First-principles data

monoclinic Ba2Si3O8 (space group #14), Ba self-interstitial | r2SCAN with HSE06 band edges (remark: further charges may be stable) | number of unpaired electrons in the +2 charge state: 0.00 | number of unpaired electrons in the +1 charge state: 1